Computed values

PBE+D3(BJ) gives a 2D sheet of monoclinic WMo2S3Se3 (space group Cm) (1 layer) a cleavage energy Ecl of 0.57 J/m2.
PBE+D3(BJ) predicts that a 2D sheet of rhombohedral MnBi2Se2Te2 (space group R3m) (2 layers) has a cleavage energy Ecl of 0.46 J/m2.
PET-MAD-S 1.6+D3(BJ) (machine-learned potential) predicts that a 2D sheet of monoclinic ordered Mo0.5W0.5S2 (space group C2/m) (3 layers) has a cleavage energy Ecl of 0.51 J/m2.
PET-OMat-S+D3(BJ) (machine-learned potential) gives a 2D sheet of monoclinic In5GaSe4S2 (space group Cm) (1 layer) a cleavage energy Ecl of 0.30 J/m2.
SevenNet-0+D3(BJ) (machine-learned potential) gives a sheet of HfNI (space group R-3m) (1 layer) a cleavage energy Ecl of 0.33 J/m2.
PBE+D3(BJ) gives a 2D sheet of O1-cobalt dioxide (space group P-3m1) (2 layers) a cleavage energy Ecl of 0.34 J/m2.
PET-OMAD-S+D3(BJ) (machine-learned potential) predicts that a 2D sheet of monoclinic ScSbSeTe2 (space group Cm) (1 layer) has a cleavage energy Ecl of 0.68 J/m2.
PBE+D3(BJ) predicts that a 2D sheet of rhombohedral BiSbTe3 (space group R3m) (3 layers) has a cleavage energy Ecl of 0.47 J/m2.